Computed values

According to r2SCAN with HSE06 band edges, Si on As's site in SrZn2(AsO4)2 (P21/c) (site 4e at 0.06 0.08 0.75) (remark: further charges may be stable) has a ZPL energy for electron capture by the 0 charge state of 3.04 eV, an E_rel (e⁻ capture at q = 0) of 1.29 eV, a ⟨ħω⟩ (e⁻ capture, initial q = 0) of 61 meV, a lower-bound Huang-Rhys factor for capture of an electron by the defect with charge 0 of 21.1, a classical activation energy for non-radiative electron capture by a centre of charge 0 of 0.59 eV and a PL peak position for radiative electron capture by the 0 charge state of 1.74 eV.
At the r2SCAN with HSE06 band edges level, an O vacancy in barium zinc pyrophosphate (P-1) (2i site at (0.07, 0.89, 0.3)) shows a ZPL energy for hole capture by the -1 charge state of 6.18 eV, an E_rel (h⁺ capture at q = -1) of 1.50 eV, an average phonon energy for hole capture in charge state -1 of 58 meV, a lower bound on the HR factor for hole capture at charge -1 of 25.8, a classical activation barrier to radiationless hole capture at a centre of charge -1 of 3.64 eV and an emission peak energy for radiative hole capture in charge state -1 of 4.68 eV.
According to r2SCAN with HSE06 band edges, Li on Cd's site in Cd2B2O5 (P-1) (site 2i at 0.23 0.35 0.09) (remark: further charges may be stable) has a ZPL energy for electron capture by the 0 charge state of 2.94 eV, an E_rel (e⁻ capture at q = 0) of 1.25 eV, a ⟨ħω⟩ (e⁻ capture, initial q = 0) of 89 meV, a classical activation energy for non-radiative electron capture by a centre of charge 0 of 0.58 eV, a PL peak position for radiative electron capture by the 0 charge state of 1.70 eV and a full width at half maximum of the emission band at 300 K for electron capture at charge 0 of 0.81 eV.
According to r2SCAN with HSE06 band edges, a Be-for-B substitution in Sr7Zr(BO3)6 (R-3) has a ZPL energy for electron capture by the 0 charge state of 4.36 eV, an E_rel (e⁻ capture at q = 0) of 1.40 eV, a ⟨ħω⟩ (e⁻ capture, initial q = 0) of 64 meV, a lower-bound Huang-Rhys factor for capture of an electron by the defect with charge 0 of 22.0, a classical activation energy for non-radiative electron capture by a centre of charge 0 of 1.56 eV and a PL peak position for radiative electron capture by the 0 charge state of 2.96 eV.
According to DD-RSH-CAM, a Ru interstitial defect in t-zirconia (remark: further charges may be stable) has a ZPL energy for electron capture by the +3 charge state of 3.96 eV, an E_rel (e⁻ capture at q = +3) of 0.97 eV, a ⟨ħω⟩ (e⁻ capture, initial q = +3) of 70 meV, a lower-bound Huang-Rhys factor for capture of an electron by the defect with charge +3 of 13.9, a classical activation energy for non-radiative electron capture by a centre of charge +3 of 2.29 eV and a PL peak position for radiative electron capture by the +3 charge state of 2.99 eV.
At the r2SCAN+rVV10 with HSE06 band edges level, Nb on Zr's site in ZrS2 (R-3m) shows a ZPL energy for hole capture by the 0 charge state of 1.03 eV, an E_rel (h⁺ capture at q = 0) of 0.30 eV, an average phonon energy for hole capture in charge state 0 of 33 meV, a lower bound on the HR factor for hole capture at charge 0 of 9.0, a classical activation barrier to radiationless hole capture at a centre of charge 0 of 0.45 eV and an emission peak energy for radiative hole capture in charge state 0 of 0.73 eV.
According to r2SCAN with HSE06 band edges, a Gd-for-Ca substitution in tricalcium tungstate (P2_1/c) (atomic position 4e: 0.23, 0.06, 0.74) (remark: further charges may be stable) has a ZPL energy for hole capture by the 0 charge state of 3.95 eV, an E_rel (h⁺ capture at q = 0) of 0.92 eV, an average phonon energy for hole capture in charge state 0 of 80 meV, a lower bound on the HR factor for hole capture at charge 0 of 11.4, a classical activation barrier to radiationless hole capture at a centre of charge 0 of 2.50 eV and an emission peak energy for radiative hole capture in charge state 0 of 3.03 eV.
At the r2SCAN with HSE06 band edges level, a Cl-for-O substitution in Sr2Al2O5 (Ima2) (8c position, (x, y, z) = (0.14, 0.05, 0.49)) shows a ZPL energy for hole capture by the 0 charge state of 4.00 eV, an E_rel (h⁺ capture at q = 0) of 1.56 eV, an average phonon energy for hole capture in charge state 0 of 56 meV, a lower bound on the HR factor for hole capture at charge 0 of 27.9, a classical activation barrier to radiationless hole capture at a centre of charge 0 of 0.95 eV and an emission peak energy for radiative hole capture in charge state 0 of 2.43 eV.
According to r2SCAN with HSE06 band edges, a Co-for-Sn substitution in MgSnP2 (I-42d) has a ZPL energy for hole capture by the -2 charge state of 1.26 eV, an E_rel (h⁺ capture at q = -2) of 0.13 eV, an emission peak energy for radiative hole capture in charge state -2 of 1.13 eV and an emission linewidth at 300 K for hole capture by the -2 charge state of 0.19 eV.
According to r2SCAN with HSE06 band edges, an O-for-P substitution in pyrite-type platinum diphosphide (Pa-3) (remark: further charges may be stable) has a ZPL energy for hole capture by the 0 charge state of 0.86 eV, an E_rel (h⁺ capture at q = 0) of 0.05 eV, an emission peak energy for radiative hole capture in charge state 0 of 0.81 eV and an emission linewidth at 300 K for hole capture by the 0 charge state of 0.12 eV.
At the HSE06 hybrid DFT level, a Ga vacancy in luzonite Ga3AlAs4 (P-43m) shows a ZPL energy for electron capture by the -1 charge state of 0.90 eV, an E_rel (e⁻ capture at q = -1) of 0.24 eV, a ⟨ħω⟩ (e⁻ capture, initial q = -1) of 23 meV and a PL peak position for radiative electron capture by the -1 charge state of 0.66 eV.
At the r2SCAN with HSE06 band edges level, La on Sr's site in SrMgB2O5 (P21/c) shows a ZPL energy for hole capture by the -1 charge state of 5.16 eV, an E_rel (h⁺ capture at q = -1) of 2.22 eV, an average phonon energy for hole capture in charge state -1 of 93 meV, a lower bound on the HR factor for hole capture at charge -1 of 23.9, a classical activation barrier to radiationless hole capture at a centre of charge -1 of 0.98 eV and an emission peak energy for radiative hole capture in charge state -1 of 2.95 eV.